DFT results

When OsW7S16 (space group Cm, no. 8) is calculated with HSE06+D3, the computed band gap is 1.02 eV.